DFT results

At the DFT (PBEsol) level, Cs3AuTe (space group P63/mmc) shows a volume of the conventional unit cell (10 atoms) of 605.7 Å³. At the MACE-MPA-0 (machine-learned potential) level, HfPd3 (space group Pm-3m) shows a volume of the conventional unit cell (4 atoms) of 64.41 Å³. According to SevenNet-0 (machine-learned potential), KRbLiHgF6 (space group P4/nmm) has a volume of the conventional unit cell of 315.4 Å³, a number of formula units Z of 2 and a volume per atom of 15.77 Å³. At the DFT (PBE) level, Ag3V3O8 (space group P-3) shows a volume of the conventional unit cell of 192.8 Å³ and a number of atoms in the cell of 14. At the r2SCAN+rVV10 level, GeSb2S2Te2 (space group R3m) shows a volume of the conventional unit cell (hexagonal axes) of 566.2 Å³, a number of atoms in the cell of 21 and a volume per atom of 26.96 Å³. At the PET-OMat-S+D3(BJ) (machine-learned potential) level, Cd3Zn3SSe5 (space group P3m1) shows a volume of the conventional unit cell (12 atoms) of 300.3 Å³. According to PET-OMat-S (machine-learned potential), CuAg3Cd2I8 (space group C2) has a volume of the conventional unit cell (Z = 2) of 1086 Å³. At the r2SCAN+rVV10 level, Pm2GeI2 (space group P-3m1) shows a volume of the conventional unit cell of 173.3 Å³ and a number of atoms in the cell of 5.